Compound & Space group & Method & Remark & Result \\
\hline
trigonal SnSiGe2 & P3m1 & SG4 & - & lowest optical phonon at the zone centre (negative if imaginary) 33.05 cm⁻¹ \\
orthorhombic NbMoRuPt & Ama2 & GGA-PBEsol & - & volume 15.3 Å³ per atom \\
BaAg2GeSe3S & P1 & r2SCAN + SOC & The undoped crystal's own electrons and holes change the coefficient by 10 μV/K or more up to 10¹⁹ per cm³ at 900 K, and the second set's often at heavier doping and lower temperature too. Those values hang on the gap, and on giving electrons and holes the same relaxation time. r2SCAN usually makes a gap too narrow. HSE06 gives these bands a gap of 1.13 eV & undoped Seebeck coefficient (best conducting, 300 K) 154 μV/K; undoped Seebeck coefficient (best conducting, 600 K) 34 μV/K; undoped Seebeck coefficient (best conducting, 900 K) 9 μV/K; undoped Seebeck coefficient (second, 300 K) 161 μV/K; undoped Seebeck coefficient (second, 600 K) 71 μV/K; undoped Seebeck coefficient (second, 900 K) 52 μV/K \\
monoclinic C14H12F2MgO6 & P21/c & r2SCAN + SOC & - & valence spin splitting 0.00 meV; valence spin splitting coefficient α 0.00 eV Å; conduction spin splitting 0.00 meV; conduction spin splitting coefficient α 0.00 eV Å \\